CdVO₃ (Pnma, No. 62) by r2SCAN+U => root-mean-square displacement of Cd along one axis at 0 K 0.039 Å, root-mean-square displacement of V along one axis at 0 K 0.038 Å, root-mean-square displacement of O along one axis at 0 K 0.059 Å
defect chalcopyrite ZnGa₂S₄ by r²SCAN => root-mean-square displacement of Zn along one axis at 0 K 0.048 Å, root-mean-square displacement of Ga along one axis at 0 K 0.043 Å, root-mean-square displacement of S along one axis at 0 K 0.051 Å
NdS₂ (P2₁/c, No. 14) by r²SCAN => root-mean-square displacement of Nd along one axis at 0 K 0.035 Å, root-mean-square displacement of S along one axis at 0 K 0.051 Å
Sc₈N₅ (R3̄m, No. 166) by r²SCAN => root-mean-square displacement of Sc along one axis at 0 K 0.041 Å, root-mean-square displacement of N along one axis at 0 K 0.054 Å
MgAg2In (Fm-3m) by r²SCAN => root-mean-square displacement of Mg along one axis at 0 K 0.064 Å, root-mean-square displacement of Ag along one axis at 0 K 0.050 Å, root-mean-square displacement of In along one axis at 0 K 0.043 Å
Na₂S₅ (Pnma, No. 62) by r²SCAN => root-mean-square displacement of Na along one axis at 0 K 0.077 Å, root-mean-square displacement of S along one axis at 0 K 0.064 Å
YMnAlS₄ (Imma, No. 74) by r²SCAN => root-mean-square displacement of Y along one axis at 0 K 0.042 Å, root-mean-square displacement of Mn along one axis at 0 K 0.055 Å, root-mean-square displacement of Al along one axis at 0 K 0.051 Å, root-mean-square displacement of S along one axis at 0 K 0.052 Å
LaAlTe₃ (C2/m, No. 12) by r2SCAN+rVV10 => root-mean-square displacement of La along one axis at 0 K 0.039 Å, root-mean-square displacement of Al along one axis at 0 K 0.056 Å, root-mean-square displacement of Te along one axis at 0 K 0.042 Å
SrAlTaO₅ (C2/c, No. 15) by r²SCAN => root-mean-square displacement of Sr along one axis at 0 K 0.043 Å, root-mean-square displacement of Al along one axis at 0 K 0.042 Å, root-mean-square displacement of Ta along one axis at 0 K 0.027 Å, root-mean-square displacement of O along one axis at 0 K 0.056 Å
IrBiP (P2₁/c, No. 14) by r²SCAN => root-mean-square displacement of Ir along one axis at 0 K 0.026 Å, root-mean-square displacement of Bi along one axis at 0 K 0.028 Å, root-mean-square displacement of P along one axis at 0 K 0.042 Å
ZrCuSi (Pnma, No. 62) by r²SCAN => root-mean-square displacement of Zr along one axis at 0 K 0.034 Å, root-mean-square displacement of Cu along one axis at 0 K 0.042 Å, root-mean-square displacement of Si along one axis at 0 K 0.046 Å
CrGeWO₆ (P4₂nm, No. 102) by r2SCAN+U => root-mean-square displacement of Cr along one axis at 0 K 0.034 Å, root-mean-square displacement of Ge along one axis at 0 K 0.032 Å, root-mean-square displacement of W along one axis at 0 K 0.025 Å, root-mean-square displacement of O along one axis at 0 K 0.050 Å
Mg₂NiTa₂O₈ (C2/c, No. 15) by r2SCAN+U => root-mean-square displacement of Mg along one axis at 0 K 0.050 Å, root-mean-square displacement of Ni along one axis at 0 K 0.040 Å, root-mean-square displacement of Ta along one axis at 0 K 0.027 Å, root-mean-square displacement of O along one axis at 0 K 0.053 Å
Sr₅Co₂N₄ (P4/ncc, No. 130) by r²SCAN => root-mean-square displacement of Sr along one axis at 0 K 0.042 Å, root-mean-square displacement of Co along one axis at 0 K 0.044 Å, root-mean-square displacement of N along one axis at 0 K 0.066 Å
YFe₄Al₈ (I4/mmm, No. 139) by r²SCAN => root-mean-square displacement of Y along one axis at 0 K 0.037 Å, root-mean-square displacement of Fe along one axis at 0 K 0.039 Å, root-mean-square displacement of Al along one axis at 0 K 0.050 Å
Y₃BiRu₄O₁₄ (R3̄m, No. 166) by r²SCAN => root-mean-square displacement of Y along one axis at 0 K 0.039 Å, root-mean-square displacement of Bi along one axis at 0 K 0.032 Å, root-mean-square displacement of Ru along one axis at 0 K 0.029 Å, root-mean-square displacement of O along one axis at 0 K 0.054 Å